{"compound": "cubic MnPt₆Cu", "space_group": "Fm-3m", "method": "r2SCAN meta-GGA", "elastic shear modulus [GPa]": 82.7, "elastic modulus (E) [GPa]": 222, "transverse contraction ratio": 0.34, "volumetric mass density [g cm⁻³]": 18.2, "inverse volume compressibility [GPa]": 233, "universal anisotropy index (5G_V/GR + KV/KR − 6)": 0.35}
{"compound": "Nb2V3Mn", "space_group": "R-3m", "method": "r2SCAN meta-GGA", "mean atomic volume [Å3/atom]": 14.6}
{"compound": "orthorhombic AgScInAl", "space_group": "Pmmm", "method": "rSCAN", "DOS within ~0.2 eV of EF [states/eV per atom]": 0.496, "average Fermi velocity [10⁵ m/s]": 6.486}
{"compound": "Pm-3m RuAl(110) on top of I4/mmm La₂O₂Te(103)", "method": "r2SCAN+rVV10", "shortest interatomic distance across the interface [angstrom]": 1.89, "interface dipole (ID) [eV]": 1.72}
{"compound": "trigonal CsTlCdCl₆", "space_group": "P312", "method": "r2SCAN+rVV10 shifted to the HSE06 gap", "energy at which direct absorption first reaches 1 per micrometre [eV]": 3.94, "calculated offset of the absorption onset above the band gap [eV]": 0.20, "energy at which direct absorption first reaches 10 per micrometre [eV]": 4.23, "direct contribution to the absorption coefficient at 589 nm [per μm]": 0.00, "photovoltaic efficiency limit of a 0.5 μm film from direct optical transitions [%]": 0.1}
{"compound": "rhombohedral ScGa₃", "space_group": "R-3m", "method": "r2SCAN meta-GGA", "reflectivity at 450 nm [%]": 68, "reflectivity at 550 nm [%]": 69, "reflectivity at 633 nm [%]": 69, "reflectivity at 650 nm [%]": 69}
{"compound": "Li3FeV(PO4)2(OH)2", "space_group": "P1", "method": "r2SCAN+U", "antiferromagnetic transition temperature [K]": 7.5, "mean-field critical temperature [K]": 18, "ΘCW [K]": 9.3, "bandwidth of the spin-wave dispersion [meV]": 6.5, "largest spin-wave velocity [km/s]": 0.59, "lowest spin-wave speed c_min [km/s]": 0.19}
{"compound": "chalcopyrite AGSe", "system": "r²SCAN-relaxed geometry", "method": "CAM-B3LYP", "calculated minimum direct band gap [eV]": 3.82, "lab value": "band gap 1.83 eV (chalcopyrite, 300 K)"}
{"compound": "cubic Co₂LiSn", "space_group": "Fm-3m", "system": "constrained to the Co₂FeSn lattice", "method": "HSE06 hybrid DFT", "calculated VBM–CBM gap [eV]": 0.00}
{"compound": "a-Ni–Ta–Zr–P (51 at.% Ni, 24 at.% Ta, 14 at.% Zr and 11 at.% P)", "method": "r2SCAN meta-GGA", "remark": "a learned potential made the glass", "gravimetric density [g cm⁻³]": 10.531, "energy of formation ΔEf [eV/atom]": -0.387}
{"compound": "cubic Ba₁₂MgAu₆", "space_group": "Im-3", "method": "r2SCAN meta-GGA", "spin contribution to the total magnetic moment with SOC [μB per formula unit]": 0.97}
{"compound": "MgPb5S2Se4", "space_group": "P-1", "system": "neutral Se vacancy (next to 6 Pb), 36-atom cell", "method": "DFT (PBEsol)", "average outward movement of the atoms coordinating the defect site [angstrom]": -0.101, "largest host-atom relaxation distance [angstrom]": 0.245}